Simulation summary

nickel beryllium silicide (Ni$_{2}$BeSi$_{2}$) (space group P$\bar{3}$m1, no. 164) was studied in DFT-PBE, where its cell volume per atom equals 12 Å^3/atom.
BPN$_{2}$F$_{2}$ (space group P2$_{1}$, no. 4) was studied in optB86b-vdW, where its cell volume per atom equals 11 Å^3/atom.
Within DFT (r2SCAN), intermetallic Ac$_{2}$Hg$_{2}$InGa$_{5}$ (space group P$\bar{4}$m2, no. 115) is found to have a cell volume per atom of 23 Å^3/atom.
barium neodymium vanadium oxide (BaNdV$_{2}$O$_{6}$) (space group Fm$\bar{3}$m, no. 225) (spin-paired calculation) was studied in DFT-PBE, where its cell volume per atom equals 12 Å^3/atom.
Within PET-OMAD-S (machine-learned potential), VCSi (space group Fdd2, no. 43) (at p = 1.5 GPa) (remark: doubtful: it relaxed to a cell whose proportions differ from the given one's by over 8%) is found to have a cell volume per atom of 10 Å^3/atom.
intermetallic Zr$_{2}$Bi (space group C2/m, no. 12) was studied in DFT-PBE, where its cell volume per atom equals 24 Å^3/atom.
Li$_{2}$ClF (space group P4/mmm, no. 123) was studied in PET-OMAD-S (machine-learned potential), where its cell volume per atom equals 13 Å^3/atom.
palladium lead tin sulfide (Pd$_{3}$PbSnS$_{2}$) (space group R$\bar{3}$m, no. 166) was studied in DFT (r2SCAN), where its cell volume per atom equals 20 Å^3/atom.
Within GFN1-xTB (tight binding), indium gallium nitride (InGaN$_{2}$) (space group P3m1, no. 156) (under biaxial strain of -1% in the (0001) plane) is found to have a cell volume per atom of 15 Å^3/atom.
magnesium zinc sulfide (Mg$_{3}$ZnS$_{4}$) (space group P$\bar{4}$3m, no. 215) was studied in PET-MAD-S 1.6 (machine-learned potential), where its cell volume per atom equals 22 Å^3/atom.
Ti$_{2}$AlC MAX phase was studied in BLYP, where its cell volume per atom equals 15 Å^3/atom.
zinc-blende BeS (space group F-43m) (at 3 GPa) was studied in r2SCAN+D3(BJ), where its cell volume per atom equals 14 Å^3/atom.